DFT results

Task: estimate the r2SCAN+rVV10 result for monoclinic Ce1 Ge1 I6 [C2/m].
Answer: E_exfol 13.6 meV/Å^2, energy per atom required to isolate a layer from the bulk 88 meV per atom and monolayer IP 6.41 eV

Q: What does r2SCAN+rVV10 give for Ni2IrSe6 [C2/m]?
A: The E_exfol is 36.6 meV/Å^2, the energy per atom required to isolate a layer from the bulk is 137 meV per atom, the monolayer density of states at the Fermi level is 0.27 per eV per atom, the work function of the layer is 5.47 eV and the layer thickness z_max − z_min from atomic coordinates is 2.70 angstrom.

Task: estimate the r2SCAN+U+rVV10 result for monoclinic C1 Mn1 O7 S1 [P2_1/m].
Answer: E_exfol 32.7 meV/Å^2, energy per atom required to isolate a layer from the bulk 50 meV per atom, monolayer IP 9.35 eV and monolayer electron affinity χ 8.84 eV

Q: What does r2SCAN+rVV10 give for monoclinic Dy1 N3 O9 [P2_1/c] (remark: 4f levels left out)?
A: The E_exfol is 15.5 meV/Å^2, the energy per atom required to isolate a layer from the bulk is 17 meV per atom, the monolayer IP is 8.60 eV, the monolayer electron affinity χ is 4.69 eV and the layer thickness z_max − z_min from atomic coordinates is 9.56 angstrom.

Q: What does r2SCAN+U+rVV10 give for triclinic F12 Ni1 V2 [P-1]?
A: The E_exfol is 16.0 meV/Å^2, the energy per atom required to isolate a layer from the bulk is 24 meV per atom, the monolayer IP is 9.37 eV and the monolayer electron affinity χ is 6.92 eV.